When NiNbBiSe3 in #11 is calculated with r²SCAN, the plasma frequency is 2.41 eV, the rms Fermi velocity is 3.75 ×10⁵ m/s, the resistivity times mean free path is 34.2 ×10⁻¹⁶ Ω m², the lowest plasma frequency is 1.72 eV, the highest plasma frequency is 3.13 eV and the resistivity times mean free path along best axis is 22.2 ×10⁻¹⁶ Ω m².
We ran r²SCAN on SrMg5Ge2 in Immm and found that its plasma frequency is 2.53 eV, its rms Fermi velocity is 4.39 ×10⁵ m/s, its resistivity times mean free path is 36.6 ×10⁻¹⁶ Ω m², its lowest plasma frequency is 2.14 eV, its highest plasma frequency is 2.73 eV and its resistivity times mean free path along best axis is 30.4 ×10⁻¹⁶ Ω m².
When Ti4Sb3 in #220 is calculated with r²SCAN, the plasma frequency is 2.37 eV, the rms Fermi velocity is 2.22 ×10⁵ m/s and the resistivity times mean free path is 20.3 ×10⁻¹⁶ Ω m².
In the lab, RuO2 (P42/mnm) shows a plasma energy of 5.22 eV (Drude term of Drude-Lorentz fit, bulk). We ran r²SCAN on ruthenium dioxide in #14 and found that its plasma frequency is 0.81 eV, its rms Fermi velocity is 1.07 ×10⁵ m/s, its resistivity times mean free path is 85.5 ×10⁻¹⁶ Ω m², its lowest plasma frequency is 0.76 eV, its highest plasma frequency is 0.90 eV and its resistivity times mean free path along best axis is 69.1 ×10⁻¹⁶ Ω m².
When Fe3Mg2O8 in #12 is calculated with r2SCAN+U, the plasma frequency is 1.60 eV, the rms Fermi velocity is 2.42 ×10⁵ m/s, the resistivity times mean free path is 49.4 ×10⁻¹⁶ Ω m², the lowest plasma frequency is 0.52 eV, the highest plasma frequency is 2.16 eV and the resistivity times mean free path along best axis is 29.7 ×10⁻¹⁶ Ω m².
When Ga2Th2Te in #166 is calculated with r2SCAN+rVV10, the plasma frequency is 3.16 eV, the rms Fermi velocity is 4.68 ×10⁵ m/s, the resistivity times mean free path is 24.9 ×10⁻¹⁶ Ω m², the lowest plasma frequency is 2.14 eV, the highest plasma frequency is 3.56 eV and the resistivity times mean free path along best axis is 20.5 ×10⁻¹⁶ Ω m².
When Li4Cd2Sn in R-3m is calculated with r²SCAN, the plasma frequency is 5.01 eV, the rms Fermi velocity is 9.04 ×10⁵ m/s, the resistivity times mean free path is 18.4 ×10⁻¹⁶ Ω m², the lowest plasma frequency is 3.80 eV, the highest plasma frequency is 5.52 eV and the resistivity times mean free path along best axis is 15.3 ×10⁻¹⁶ Ω m².
We ran r²SCAN on IrTi3Hf2 in #194 and found that its plasma frequency is 2.28 eV, its rms Fermi velocity is 1.72 ×10⁵ m/s, its resistivity times mean free path is 17.8 ×10⁻¹⁶ Ω m², its lowest plasma frequency is 2.25 eV, its highest plasma frequency is 2.34 eV and its resistivity times mean free path along best axis is 16.8 ×10⁻¹⁶ Ω m².
We ran r²SCAN on ZnCa2Sr in #63 and found that its plasma frequency is 2.84 eV, its rms Fermi velocity is 3.37 ×10⁵ m/s, its resistivity times mean free path is 22.9 ×10⁻¹⁶ Ω m², its lowest plasma frequency is 2.31 eV, its highest plasma frequency is 3.20 eV and its resistivity times mean free path along best axis is 19.2 ×10⁻¹⁶ Ω m².
When AgPd3Sb8 in #148 is calculated with r²SCAN, the plasma frequency is 3.17 eV, the rms Fermi velocity is 5.18 ×10⁵ m/s, the resistivity times mean free path is 26.7 ×10⁻¹⁶ Ω m², the lowest plasma frequency is 3.14 eV, the highest plasma frequency is 3.24 eV and the resistivity times mean free path along best axis is 26.4 ×10⁻¹⁶ Ω m².
When RuNiAs4 in #10 is calculated with r²SCAN, the plasma frequency is 3.34 eV, the rms Fermi velocity is 4.80 ×10⁵ m/s, the resistivity times mean free path is 23.2 ×10⁻¹⁶ Ω m², the lowest plasma frequency is 2.78 eV, the highest plasma frequency is 4.03 eV and the resistivity times mean free path along best axis is 17.8 ×10⁻¹⁶ Ω m².
When InAu6Pd in #38 is calculated with r²SCAN, the plasma frequency is 6.79 eV, the rms Fermi velocity is 10.0 ×10⁵ m/s, the resistivity times mean free path is 11.4 ×10⁻¹⁶ Ω m², the lowest plasma frequency is 5.89 eV, the highest plasma frequency is 7.63 eV and the resistivity times mean free path along best axis is 9.54 ×10⁻¹⁶ Ω m².
We ran r²SCAN on SnIn2PdBa in #107 and found that its plasma frequency is 5.06 eV, its rms Fermi velocity is 8.09 ×10⁵ m/s, its resistivity times mean free path is 15.9 ×10⁻¹⁶ Ω m², its lowest plasma frequency is 4.64 eV, its highest plasma frequency is 5.25 eV and its resistivity times mean free path along best axis is 14.4 ×10⁻¹⁶ Ω m².
We ran r²SCAN on Ga2Hf4CN in #164 and found that its plasma frequency is 3.94 eV, its rms Fermi velocity is 5.17 ×10⁵ m/s, its resistivity times mean free path is 18.1 ×10⁻¹⁶ Ω m², its lowest plasma frequency is 3.35 eV, its highest plasma frequency is 4.20 eV and its resistivity times mean free path along best axis is 16.8 ×10⁻¹⁶ Ω m².
We ran r²SCAN on Chevrel-phase Mo6TlSe8 and found that its plasma frequency is 1.28 eV, its rms Fermi velocity is 1.41 ×10⁵ m/s, its resistivity times mean free path is 49.5 ×10⁻¹⁶ Ω m², its lowest plasma frequency is 1.23 eV, its highest plasma frequency is 1.38 eV and its resistivity times mean free path along best axis is 45.9 ×10⁻¹⁶ Ω m².
We ran r²SCAN on Ti4GeAsN2 in #187 and found that its plasma frequency is 4.11 eV, its rms Fermi velocity is 4.40 ×10⁵ m/s, its resistivity times mean free path is 14.4 ×10⁻¹⁶ Ω m², its lowest plasma frequency is 2.85 eV, its highest plasma frequency is 4.62 eV and its resistivity times mean free path along best axis is 11.4 ×10⁻¹⁶ Ω m².